Simulation summary

Within r²SCAN, Sc2TaN3 (Pnma) is found to have a volume of 10.9 Å³/atom. GaGe (gallium germanide) (F-43m, cubic) was studied in r²SCAN, where its volume equals 23.3 Å³/atom. Cu3TaSe3Te (R3m) was studied in r²SCAN, where its volume equals 23.7 Å³/atom. Within SevenNet-0 (machine-learned potential), intermetallic CrAl<sub>4</sub> (Im-3m, cubic) is found to have a volume of 17.9 Å³/atom.